Computed values

rhombohedral Mg1 Sn3 Te4 (R3m) by r²SCAN+rVV10 → density ρ 5.60 g/cm³, formation energy with respect to competing phases 34 meV per atom, cohesion energy 3.21 eV per atom
triclinic Ga1 N4 Sr3 Y1 (P-1), no spin by r²SCAN → density ρ 5.03 g/cm³, cohesion energy 4.43 eV per atom
monoclinic aluminium niobate by r²SCAN → density ρ 4.33 g/cm³, formation energy with respect to competing phases -27 meV per atom, cohesion energy 6.64 eV per atom
trigonal Ce1 Co1 Fe3 Ge1 (P3m1) by r²SCAN+rVV10 → density ρ 7.98 g/cm³, formation energy with respect to competing phases 278 meV per atom, cohesion energy 4.78 eV per atom, DOS at the Fermi level 0.86 per eV per atom
LiSc4Zn5 (C2/m) by r²SCAN → density ρ 4.77 g/cm³, formation energy with respect to competing phases 27 meV per atom, cohesion energy 2.85 eV per atom, DOS at the Fermi level 0.69 per eV per atom
tetragonal O24 Ti1 V5 Y6 (I-4m2) by r²SCAN+U → density ρ 4.18 g/cm³, formation energy with respect to competing phases 52 meV per atom
monoclinic As2 Ga2 Sr1 (P2/m) by r²SCAN+rVV10 → density ρ 5.20 g/cm³, formation energy with respect to competing phases -24 meV per atom, cohesion energy 3.61 eV per atom [experimental value: density 5.175 g/cm³ (monoclinic, 200 K, X-ray density)]
BaCu4TiO(PO4)4 (P4212) by r²SCAN+U → density ρ 4.21 g/cm³, formation energy with respect to competing phases -18 meV per atom